Calculated properties

Within r²SCAN, SrPtSi3 (space group I4mm) is found to have a conventional cell volume (Z = 2) of 185.0 Å³ and a volume per atom of 18.50 Å³. Within r²SCAN, YPtSi2 (space group Cmcm) is found to have a unit cell volume (16 atoms) of 289.1 Å³. Within PET-OMAD-S (machine-learned potential), rhombohedral KO$_3$Br (space group #160) is found to have a conventional cell volume (hexagonal axes, 15 atoms) of 252.2 Å³ and a volume per atom of 16.81 Å³. Within r2SCAN+U, cubic Mo$_2$CaO$_4$ (space group #227) is found to have a cell volume of 764.4 Å³, a number of atoms in the cell of 56 and a volume per atom of 13.65 Å³. zinc blende AlSb was studied in PET-OMat-S (machine-learned potential), where its volume of the unit cell (Z = 4) equals 241.8 Å³. Within PET-OMat-S (machine-learned potential), half-Heusler ZnLiN is found to have a volume of the unit cell (Z = 4) of 119.5 Å³ and a volume per atom of 9.958 Å³. Within HSE, orthorhombic Pt$_2$La$_2$O$_3$N (space group #69) is found to have a unit cell volume (32 atoms) of 462.3 Å³. monoclinic Zr$_3$LiO$_6$ (space group #8) was studied in GGA-PBEsol, where its unit-cell volume (20 atoms) equals 248.5 Å³. C2H3P (space group Cmc21) was studied in r2SCAN+rVV10, where its unit cell volume (Z = 4) equals 309.5 Å³. Within r²SCAN, orthorhombic Hf$_4$C$_3$O (space group #65) is found to have a volume of the conventional unit cell of 197.0 Å³, a number of formula units Z of 2 and a volume per atom of 12.31 Å³. monoclinic Fe$_3$Mn$_8$N$_8$ (space group #12) was studied in r²SCAN, where its cell volume V equals 381.9 Å³ and its number of atoms in the cell equals 38. tetragonal GeWO$_4$ (space group #113) was studied in r2SCANh, where its cell volume equals 244.6 Å³ and its number of formula units Z equals 4. Within HSE, tetragonal Au$_3$Hf$_2$ (space group #129) is found to have a unit cell volume of 187.8 Å³ and a number of atoms in the cell of 10. tetragonal Sn$_2$GeC (space group #115) was studied in LDA, where its conventional cell volume equals 86.28 Å³ and its number of atoms in the cell equals 4. Within r²SCAN, K5Cu4O7(O2) (space group P1) is found to have a unit cell volume (18 atoms) of 313.4 Å³. rhombohedral In$_5$Ca$_6$N (space group #167) was studied in r²SCAN, where its unit cell volume (hexagonal axes, Z = 6) equals 1988 Å³. SnSi7 (space group P3m1) was studied in r²SCAN, where its volume of the conventional unit cell equals 173.7 Å³, its number of atoms in the cell equals 8 and its volume per atom equals 21.72 Å³. KNbF6 (space group Fm-3m) was studied in r²SCAN, where its unit-cell volume (32 atoms) equals 753.0 Å³. tetragonal Zn$_2$TiZr (space group #123) was studied in r²SCAN, where its unit-cell volume equals 66.96 Å³ and its number of formula units Z equals 1. Within SevenNet-l3i5 (machine-learned potential), Pb2Ge3Si7 (space group Cm) is found to have a unit cell volume of 574.8 Å³ and a number of formula units Z of 2. Within LDA, alpha-NiS (space group #194) is found to have a cell volume V of 49.33 Å³ and a number of atoms in the cell of 4. tetragonal VHf$_4$C$_2$N$_3$ (space group #107) was studied in r²SCAN, where its volume of the conventional unit cell equals 226.6 Å³ and its number of atoms in the cell equals 20. Within EAM (force field), tetragonal Co$_6$MoTa (space group #123) is found to have a cell volume V of 98.37 Å³ and a number of atoms in the cell of 8. tetragonal ThInTe (space group #129) was studied in r2SCAN+rVV10, where its volume of the conventional unit cell (Z = 2) equals 176.2 Å³.